Computed values

NiAl(110) coating on N-terminated TaN(10−12) (tungsten carbide structure) by r²SCAN+rVV10 -> W_sep 2.05 J m-2, W_ad (capped at 2γ_metal) 2.05 J m-2, contact angle 88 deg, interfacial distance 1.35 angstrom
HfTiN2 (R-3m) by r2SCAN -> cell volume per atom 10.6 Å³ per atom
Nb2Co2AlSb (I-42d), evaluated at temperature T = 600 K by r2SCAN -> cubic anharmonicity of the forces at classical thermal amplitudes as a percentage of the harmonic term 16, percentage contribution of four-phonon processes to the scattering of heat-carrying phonons 4, percentage contribution of tunneling to thermal conductivity 5
(10-12) RbMgCl3 surface (P63/mmc), terminated by half a plane of Cl over Mg, from the bulk band edges by HSE06 -> E_vac − E_VBM 8.35 eV